Calculated properties

[r2SCAN] Ta7BiO19 [P-6c2]: elastic constant (C11) = 256 GPa, elastic constant (C12) = 248 GPa, elastic constant (C13) = 100 GPa, elastic constant (C33) = 392 GPa, elastic constant (C44) = 76.4 GPa